Computed values

Within GGA-PBEsol, the (001) facet of Zr2Hf (Cmcm) (film 7.6 angstroms in thickness) is found to have a surface energy γ of 1.81 J/m2.

Y4SnBiN (Cmcm) was studied in r2SCAN+rVV10, where its average partial charge on yttrium by Bader partitioning equals 1.57 e, its average partial charge on tin by Bader partitioning equals -2.27 e, its average partial charge on bismuth by Bader partitioning equals -1.98 e and its average partial charge on nitrogen by Bader partitioning equals -2.01 e.

K4Mo2O6S2·3H2O (C2/c) was studied in r²SCAN, where its CBM effective mass equals 6.00 m_0.

Cu3Ge(100) (Pmmn) with a HfB12(111) (Fm-3m) overlayer was studied in r2SCAN+rVV10, where its separation work equals 3.44 J/m2, its d_min (film–substrate) equals 2.14 Å and its interfacial contact potential equals 0.985 eV.

PbTe2 (Pa-3) was studied in HSE, where its calculated minimum vertical band gap equals 1.144 eV.

Sr7SnB6O18 (R-3) was studied in r²SCAN, where its Sr RMS displacement per axis at 298 K equals 0.094 Å, its Sn RMS displacement per axis at 298 K equals 0.067 Å, its B RMS displacement per axis at 298 K equals 0.083 Å and its O RMS displacement per axis at 298 K equals 0.102 Å.

Within r2SCAN+rVV10, melt-quenched amorphous Ga5Ge25Se70 (remark: a learned potential made the glass; this method failed its lab check; its conductivities tend to be low) is found to have a kAF (T = 600 K) of 0.153 W m⁻¹ K⁻¹.

RhPtCa2O6 (C2/m) was studied in PBEsol+U, where its max. polar LO freq. equals 683 cm-1.

Mn2HoSi2 (I4/mmm) was studied in r²SCAN, where its shear modulus of elasticity equals 90.0 GPa, its Young's modulus (Y) equals 220 GPa, its Poisson ratio equals 0.22, its calculated density equals 7.05 g/cm³, its bulk modulus of elasticity equals 132 GPa and its A^U equals 0.47.

Within r²SCAN, FeMg2Y2 (I4/mmm) is found to have an energy width ΔE of the hyperbolic window of 0.00 eV and a mean ε2 over 800–2500 nm (interband only, no Drude term) of 34.

CoScBN (P4/nmm) was studied in r²SCAN, where its reflectance at 450 nm equals 41 %, its reflectance at 550 nm equals 41 %, its reflectance at 633 nm equals 43 % and its reflectance at 650 nm equals 43 %.

PtMgBi2O6 (P2_1/c) was studied in r2SCAN + spin-orbit coupling, where its intrinsic carrier density at 900 K equals 1.2e+16 cm^-3.